Simulation summary

| Formula | Space group | Case | Theory | Remark | Result | measured |
|---|---|---|---|---|---|---|
| rhombohedral PtHg2GaPb2 intermetallic | R-3m, No. 166 | - | SevenNet-0 (machine-learned potential) | doubtful: it relaxed to a cell whose proportions differ from the given one's by over 8% | volume 26.7 Å³/atom | - |
| K8Te3Se | Pm-3m | - | PBEsol | - | formation energy -1.01 eV/atom | - |
| hexagonal uranium zirconium antimonide (U3ZrSb5) | P63/mcm, No. 193 | - | r²SCAN+rVV10 | - | formation energy -0.73 eV/atom | - |
| tetragonal barium thorium oxide (Ba2ThO4) | I4/mmm, No. 139 | - | r²SCAN | - | density 6.69 g/cm³; energy above competing phases 80 meV/atom; cohesive energy 6.37 eV/atom | - |
| orthorhombic CrI2 | - | nanosheet, 2 layers | PET-OMat-S+D3(BJ) (machine-learned potential) | - | cleavage energy 0.27 J/m2 | - |
| monoclinic cesium copper vanadium fluoride (Cs2CuV3F12) | C2/m, No. 12 | - | r²SCAN | - | largest spin moment on one atom 2.060 μB | - |
| A-type O3Yb2 | - | - | the free ion's multiplets | - | free f ion's effective moment at 300 K 4.5 μB | - |
| orthorhombic ordered W0.75Mo0.25Si2 | Cmmm, No. 65 | - | PBE | - | formation energy -0.38 eV/atom | - |
| hexagonal indium telluride (InTe) | P63/mmc, No. 194 | nanosheet, 1 layer | PET-OMat-S+D3(BJ) (machine-learned potential) | - | cleavage energy 0.31 J/m2 | - |
| monoclinic thallium telluride (Tl2Te3) | C2/c, No. 15 | temperature: 600 | PET-OMAD, anharmonic (SCPH), on a structure that the potential relaxed and DFT didn't | - | lowest static frequency in the superlattice at 600 K by SCPH in a learned potential 12 cm⁻¹; static frequency of the softest mode that doubles the cell at 600 K by SCPH in a learned potential 15 cm⁻¹; static frequency of the lowest optical mode at Γ at 600 K by SCPH in a learned potential 20 cm⁻¹; static frequency of the lowest optical mode at Γ, if it's polar, at 600 K by SCPH in a learned potential 20 cm⁻¹; anharmonicity σ at 600 K by SCPH in a learned potential 0.51; volume at 600 K by SCPH in a learned potential 33.24 Å³ per atom | - |
| monoclinic Se4SiSn2 | Pc, No. 7 | - | r²SCAN | - | density-of-states mass of the electrons 1.52 mₑ; electron mass in the lightest direction 0.62 mₑ; electron mass in the heaviest direction 1.50 mₑ; electrons' distance to the next band at their edge 0.70 eV; density-of-states mass of the holes 1.23 mₑ; hole mass in the lightest direction 0.20 mₑ | - |
| rhombohedral C2MoSi | R3m, No. 160 | - | r²SCAN | - | resistivity times mean free path, ρλ (in the basal plane) 15.60 10⁻¹⁶ Ω m²; resistivity times mean free path, ρλ (along c) 51.88 10⁻¹⁶ Ω m² | - |
| trigonal calcium aluminum germanide (CaAl2Ge2) | P-3m1, No. 164 | - | PBE | - | density of states within about 0.2 eV of the Fermi level 0.116 states/eV per atom | - |
| rhombohedral silver lanthanum oxide (AgLaO2) | R-3m, No. 166 | - | r²SCAN, Reuss's bound at 300 K | - | Reuss bulk modulus at 300 K by r2SCAN 97 GPa | - |
| orthorhombic manganese chromium oxide (MnCrO4) | Pca21, No. 29 | - | r²SCAN+U | - | largest atomic moment 2.68 μB; magnetisation 0.99 T; lead of parallel spins over the best other order 15.7 meV per magnetic atom | Mn0.5Cr0.5O2 (alloy, orthorhombically distorted rutile, CaCl2 type, Pnnm): saturation moment per atom = 0.107 μB |
| orthorhombic sodium arsenide (NaAs) | P212121, No. 19 | - | HSE06 | - | calculated least direct gap 1.22 eV | - |